DFT results

Pd2HfGa (space group #225) | DFT-PBE | length of lattice vector a 6.432 angstrom
Ti3SiC2 (space group P63/mmc) | DFT (r2SCAN) | principal component of the electric field gradient at the silicon site -8.48 ×10²¹ V/m² | Si-site field-gradient asymmetry parameter 0.00 | principal component of the electric field gradient at the carbon site 0.33 ×10²¹ V/m² | C-site field-gradient asymmetry parameter 0.00
Zn2AlNO2 (space group #36) | hybrid DFT (HSE06) | calculated direct band gap 3.273 eV | hole effective mass (harmonic mean over directions) 1.012 m0
hexagonal GaTe (space group P63/mmc), at 300 K | r²SCAN+rVV10 | median phonon group velocity (heat-carrying modes, minimum-κ direction) 0.80 km/s | median lifetime of heat-carrying phonons along the direction of lowest thermal conductivity 94 ps